| compound | symmetry | case | functional | remark | result |
|---|---|---|---|---|---|
| Rb2TiF5 | P4/mmm | bromine incorporated on the fluorine sublattice (2-fold site), 1 in 20 | DFT-r2SCAN | - | spin polarization around the Fermi energy 99.68 %; total spin moment per cell 4 μB; maximum spin magnetic moment on a single atom 0.760 μB |
| amorphous TiO2–Bi2O3 (81.7 mol% TiO2, 18.3 mol% Bi2O3) | - | - | r2SCAN+rVV10 | a learned potential made the glass | harmonic vibrational heat capacity per unit mass at 100 K 0.178 kJ/(kg K); harmonic vibrational heat capacity per unit mass at 150 K 0.267 kJ/(kg K); harmonic vibrational heat capacity per unit mass at 200 K 0.336 kJ/(kg K); harmonic vibrational heat capacity per unit mass at 250 K 0.388 kJ/(kg K); harmonic vibrational heat capacity per unit mass at 300 K 0.425 kJ/(kg K); harmonic vibrational heat capacity per unit mass at 400 K 0.473 kJ/(kg K) |
| Ba8RhPt2Sn | Cmmm | - | DFT-r2SCAN | - | computed VBM–CBM gap 0.00 eV |
| YInF6 | Fm-3m | hydrogen interstitial | r2SCAN with HSE06 band edges | - | ε(1-/1+) − E_v 5.87 eV; E_c − ε(1-/1+) 2.42 eV |